Simulation summary

SevenNet-l3i5 (machine-learned potential) gives zinc blende CdO a cell volume (8 atoms) of 137.1 Å³.

r2SCAN+rVV10 gives alpha-VO5S (space group P4/n) a cell volume (Z = 2) of 149.8 Å³.

r2SCAN+rVV10 predicts that FeLi2Cl4 (space group Cmmm) has a cell volume of 260.3 Å³ and a number of atoms in the cell of 14.

SevenNet-l3i5 (machine-learned potential) predicts that MoPt2Au2 (space group P-3m1) has a cell volume of 84.61 Å³, a number of atoms in the cell of 5 and a volume per atom of 16.92 Å³.

r2SCAN+rVV10 predicts that MgY2CBr4 (space group P-3m1) has a cell volume of 197.0 Å³ and a number of formula units Z of 1.

r2SCAN meta-GGA gives ZnNbTi2 (space group I4/mmm) a cell volume (Z = 2) of 131.3 Å³.

r2SCAN+rVV10 gives NaAs4O6I (space group P6/mmm) a cell volume (12 atoms) of 212.6 Å³.

SevenNet-0 (machine-learned potential) predicts that Al3BP4 (space group Pmm2) has a cell volume (Z = 1) of 146.6 Å³.

r2SCAN meta-GGA gives AlPtCa (space group Pnma) a cell volume (Z = 4) of 238.2 Å³.

MACE-MPA-0 (machine-learned potential) predicts that Nb3CoRu2Si3 (space group Amm2) has a cell volume of 257.9 Å³, a number of atoms in the cell of 18 and a volume per atom of 14.33 Å³.

r2SCAN meta-GGA gives Zr2Ru3PtSi2Ge (space group Amm2) a cell volume (Z = 2) of 277.4 Å³.

PET-OMat-S (machine-learned potential) predicts that GeSi5N8 (space group R-3m) has a cell volume (hexagonal axes, 42 atoms) of 366.1 Å³.

MACE-MPA-0 (machine-learned potential) gives TiHfGe2O8 (space group I-4m2) a cell volume (24 atoms) of 272.2 Å³.

PET-OMat-S (machine-learned potential) gives SrPdSb (space group P-6m2) a cell volume (Z = 1) of 83.51 Å³ and a volume per atom of 27.84 Å³.

r2SCAN+D3(BJ) gives IrAgCuBr6 (space group R3) a cell volume (hexagonal axes) of 677.5 Å³, a number of formula units Z of 3 and a volume per atom of 25.09 Å³.

DFT (PBEsol) predicts that Al6Ir2CaSr (space group Amm2) has a cell volume of 395.7 Å³ and a number of formula units Z of 2.

PET-OMAD-S (machine-learned potential) gives Li2Au (space group Immm) a cell volume of 89.38 Å³ and a number of formula units Z of 2.

r2SCAN+rVV10 gives Ba2SiTe4 (space group P2_1/m) a cell volume (14 atoms) of 519.1 Å³.

r2SCAN+rVV10 predicts that Mo3B2 (space group P4/mbm) has a cell volume of 113.4 Å³ and a number of formula units Z of 2.

PET-OMat-S (machine-learned potential) predicts that Co2IrSc4 (space group R-3m) has a cell volume (hexagonal axes, 21 atoms) of 371.6 Å³.

r2SCAN+D4 predicts that AlGeS (space group R-3m) has a cell volume (hexagonal axes, 18 atoms) of 400.3 Å³.

HSE06 hybrid DFT predicts that AuScOSe (space group Cmme) has a cell volume (Z = 4) of 274.0 Å³ and a volume per atom of 17.12 Å³.

r2SCAN+rVV10 gives Li2NiCu9 (space group P-3m1) a cell volume of 134.7 Å³ and a number of formula units Z of 1.

MACE-MPA-0 (machine-learned potential) gives FeLaF6 (space group Fm-3m) a cell volume of 641.5 Å³ and a number of formula units Z of 4.

r2SCAN+rVV10 predicts that rutile-type ZrO2 has a cell volume of 76.74 Å³ and a number of formula units Z of 2.

SevenNet-0 (machine-learned potential) predicts that Nb2CN (space group Imma) has a cell volume of 360.4 Å³ and a number of formula units Z of 8.

r2SCAN meta-GGA predicts that Bi2MnLi2 (space group Ibam) has a cell volume (20 atoms) of 494.6 Å³.

r2SCAN meta-GGA gives 4H-Ge (space group P6_3/mmc) a cell volume of 182.0 Å³ and a number of atoms in the cell of 8.

HSE06 hybrid DFT gives PbZrMg2 (space group P4/mmm) a cell volume of 87.57 Å³, a number of atoms in the cell of 4 and a volume per atom of 21.89 Å³.

BEEF-vdW gives stannite-type SnMnCu2S4 a cell volume of 339.1 Å³ and a number of formula units Z of 2.

mBEEF gives Heusler YAu2In (space group Fm-3m) a cell volume of 331.7 Å³ and a number of atoms in the cell of 16.

DFT (PBEsol) predicts that InAlSO2 (space group P1) has a cell volume (Z = 2) of 161.9 Å³.